First-principles data

* Y2Au2S3O (Pm): PBEsol (remark: doubtful) mean distance to the nearest neighbour 2.221 Å, mean distance from O to its nearest neighbour 2.082 Å, mean distance from S to its nearest neighbour 2.276 Å